Simulation summary

Al4Sb3As [P-43m] / HSE06 + spin-orbit coupling / S (undoped, τ ∝ 1/DOS, 600 K) -916 μV/K / S (undoped, τ ∝ 1/DOS, 900 K) -584 μV/K
YFe2Al2C [P4/mmm] / r²SCAN / C 2p electron count per atom (filled states) 3.3 / DOS-weighted average of E − E<sub>F</sub> over occupied C 2p states -4.53 eV
F<sub>3</sub>Y [Cmcm] / r²SCAN / c<sub>v</sub> at 298 K 0.582 J/(g K)
In<sub>4</sub>Y<sub>3</sub>Zn<sub>2</sub> [C2/m] / r²SCAN / main component V<sub>zz</sub> of the EFG tensor at Zn 4.25 ×10²¹ V/m² / EFG asymmetry parameter η at the Zn site 0.04 / magnitude of the Zn quadrupole coupling constant 12.5 MHz / frequency of the uppermost Zn NQR line 3.76 MHz